First-principles data

r²SCAN run on Ge2SiN4 in Imma, no. 74 finished: lowest optical phonon at the zone centre (negative if imaginary) = 183.4 cm⁻¹, mean lattice thermal conductivity at 300 K = 56.96 W/(m K), mean lattice thermal conductivity at 300 K with a single isotope of each element = 61.03 W/(m K)
r²SCAN run on MgTa2N4 in Fd-3m, no. 227 finished: volume = 12.1 Å³/atom
r²SCAN run on Hf2Be2Tl in Cmmm, no. 65 finished: permittivity at 633 nm (ε1) = 3.9, permittivity at 633 nm (ε2) = 18
r²SCAN run on Fe3Al2Si3 in P-1, no. 2, (10-1) slab, slab: large finished: adsorption energy of F by r2SCAN = -1.864 eV
r²SCAN run on Y3NS3 in P21/c, no. 14 finished: energy above hull = 42 meV/atom, cohesive energy = 5.97 eV/atom, density = 4.02 g/cm³
PBEsol run on Ta3Ga in Pmmn, no. 59 (remark: without LO-TO splitting) finished: top optical phonon = 221 cm-1
r2SCAN with spin–orbit coupling run on ScCuGe in P-62m, no. 189 (remark: The undoped crystal's own electrons and holes change the coefficient by 10 μV/K or more up to 10²¹ per cm³ at 300 K, up to 10²¹ at 600 K and up to 10²¹ at 900 K, and the second set's often at heavier doping and lower temperature too. Those values, of which some even have their sign reversed, hang on the overlap, and on giving electrons and holes the same relaxation time. r2SCAN can close a real gap. HSE06 gives these bands no gap) finished: undoped Seebeck coefficient (300 K) = -13 μV/K, undoped Seebeck coefficient (600 K) = -15 μV/K, undoped Seebeck coefficient (900 K) = -8 μV/K
r2SCAN+rVV10 with HSE06 band edges run on BaCaMgSbP in Cmc21, no. 36, Sb monovacancy, growth conditions most conducive to defect formation (remark: further charges may be stable) finished: formation energy with Fermi level at valence band top (charge +2) = -0.24 eV, formation energy with Fermi level at valence band top (charge +1) = 0.21 eV, formation energy with Fermi level at valence band top (charge 0) = 1.49 eV